Computed values

Calculations on HoCd₂ intermetallic in P6/mmm, no. 191 with r2SCAN yield a zz component of the Cd electric-field-gradient tensor in its principal axis system of 13.4 ×10²¹ V/m² and a Cd-site field-gradient asymmetry parameter of 0.00.
Calculations on MgZn2-type ZrTc₂ with r2SCAN yield a zz component of the Zr electric-field-gradient tensor in its principal axis system of -0.52 ×10²¹ V/m², a Zr-site field-gradient asymmetry parameter of 0.00, a magnitude of C_Q(Zr) of 2.23 MHz and a position of the highest-frequency peak in the zirconium NQR spectrum of 0.670 MHz.
Calculations on Fe2Pt8Zn in C2/m with r2SCAN yield a zz component of the Fe electric-field-gradient tensor in its principal axis system of -1.00 ×10²¹ V/m², a Fe-site field-gradient asymmetry parameter of 0.56, a zz component of the Zn electric-field-gradient tensor in its principal axis system of -1.94 ×10²¹ V/m², a Zn-site field-gradient asymmetry parameter of 0.03, a magnitude of C_Q(Zn) of 5.72 MHz and a position of the highest-frequency peak in the zinc NQR spectrum of 1.72 MHz.
With r2SCAN+rVV10, we obtain for Tl₃Cd₂PaSe₆ (thallium cadmium protactinium selenide) in C2/m, no. 12 a zz component of the Cd electric-field-gradient tensor in its principal axis system of -1.14 ×10²¹ V/m², a Cd-site field-gradient asymmetry parameter of 0.12, a zz component of the Pa electric-field-gradient tensor in its principal axis system of -6.71 ×10²¹ V/m² and a Pa-site field-gradient asymmetry parameter of 0.27.
Calculations on K₂CeBr₄F₂ in C2/m, no. 12 with r2SCAN+rVV10 yield a zz component of the Br electric-field-gradient tensor in its principal axis system of 8.62 ×10²¹ V/m², a Br-site field-gradient asymmetry parameter of 0.97, a magnitude of C_Q(Br) of 64.4 MHz, a position of the highest-frequency peak in the bromine NQR spectrum of 36.9 MHz, a zz component of the F electric-field-gradient tensor in its principal axis system of 2.67 ×10²¹ V/m² and a F-site field-gradient asymmetry parameter of 0.25.
Calculations on Hf₃Rh₂PdGaAl₂ in Amm2, no. 38 with r2SCAN yield a zz component of the Ga electric-field-gradient tensor in its principal axis system of 5.26 ×10²¹ V/m², a Ga-site field-gradient asymmetry parameter of 0.51, a magnitude of C_Q(Ga) of 21.8 MHz, a position of the highest-frequency peak in the gallium NQR spectrum of 11.3 MHz, a zz component of the Al electric-field-gradient tensor in its principal axis system of 1.40 ×10²¹ V/m² and an Al-site field-gradient asymmetry parameter of 0.47.
Calculations on ordered Rb₀.₅Na₀.₅Tl₂ in P6/mmm, no. 191 with r2SCAN yield a zz component of the Rb electric-field-gradient tensor in its principal axis system of -0.95 ×10²¹ V/m², a Rb-site field-gradient asymmetry parameter of 0.00, a magnitude of C_Q(Rb) of 3.07 MHz, a position of the highest-frequency peak in the rubidium NQR spectrum of 1.53 MHz, a zz component of the Na electric-field-gradient tensor in its principal axis system of 0.22 ×10²¹ V/m² and a Na-site field-gradient asymmetry parameter of 0.00.
Calculations on Sc₃Mg₂Al intermetallic in P4/mmm, no. 123 with r2SCAN yield a zz component of the Mg electric-field-gradient tensor in its principal axis system of 0.31 ×10²¹ V/m², a Mg-site field-gradient asymmetry parameter of 0.00, a magnitude of C_Q(Mg) of 1.51 MHz, a position of the highest-frequency peak in the magnesium NQR spectrum of 0.454 MHz, a zz component of the Al electric-field-gradient tensor in its principal axis system of -1.03 ×10²¹ V/m² and an Al-site field-gradient asymmetry parameter of 0.00.